Simulation summary

Within r²SCAN+rVV10, Ba2 Ge1 O6 Zr1 [#38] is found to have a volume of the unit cell (Z = 2) of 273.9 Å³.

Au1 N1 Ni1 O5 [#176] was studied in r²SCAN+rVV10, where its volume of the unit cell equals 614.9 Å³, its number of formula units Z equals 6 and its volume per atom equals 12.81 Å³.